Simulation summary

With r²SCAN+rVV10, we obtain for LiTiCoSi [F-43m] a cell volume (16 atoms) of 184.2 Å³.